{"compound": "AuIn", "space_group": "P2_1/m, No. 11", "method": "PET-OMat-S (machine-learned potential)", "unit cell volume (4 atoms) [Å³]": 87.23, "volume per atom [Å³]": 21.81}
{"compound": "Al2CTe", "space_group": "P-4m2, No. 115", "method": "r2SCAN meta-GGA", "unit cell volume [Å³]": 75.08, "number of formula units Z": 1}
{"compound": "In2(CN2)3", "space_group": "Pnnm, No. 58", "method": "r2SCAN meta-GGA", "unit cell volume [Å³]": 603.2, "number of atoms in the cell": 44}
{"compound": "MoN2", "space_group": "P6_3/mmc, No. 194", "method": "GGA-PBEsol", "unit-cell volume [Å³]": 55.87, "number of formula units Z": 2}
{"compound": "HfSn2S5Se", "space_group": "Cm, No. 8", "method": "rev-vdW-DF2", "volume of the unit cell [Å³]": 422.0, "number of atoms in the cell": 18, "volume per atom [Å³]": 23.44}
{"compound": "C4H9Cl2F3O3PTeSb", "space_group": "P2_1/c, No. 14", "method": "HSE06+D3(BJ)", "volume of the unit cell [Å³]": 1246, "number of formula units Z": 4}
{"compound": "MgNi5", "space_group": "Cmmm", "method": "HSE06 hybrid DFT", "remark": "doubtful", "cell volume V (Z = 2) [Å³]": 142.7}
{"compound": "RuIr6Ag3", "space_group": "P3m1, No. 156", "method": "r2SCAN meta-GGA", "volume of the unit cell (10 atoms) [Å³]": 149.7}
{"compound": "Hf3Co6B3SiGe2", "space_group": "Fmm2", "method": "r2SCAN meta-GGA", "volume of the unit cell [Å³]": 710.4, "number of atoms in the cell": 60, "volume per atom [Å³]": 11.84}
{"compound": "AgBiO2", "space_group": "R-3m, No. 166", "method": "revPBE+D3(BJ)", "cell volume V (hexagonal axes, 12 atoms) [Å³]": 183.2}
{"compound": "Cu2Sb2S5", "space_group": "C2/m, No. 12", "method": "rVV10", "unit cell volume (18 atoms) [Å³]": 409.0}
{"compound": "LaAgC", "space_group": "P4/nmm, No. 129", "method": "mBEEF", "cell volume V (6 atoms) [Å³]": 138.3}